First-principles data

According to r2SCAN meta-GGA, orthorhombic Ir2Si (space group #62) has a formation energy of -0.49 eV per atom.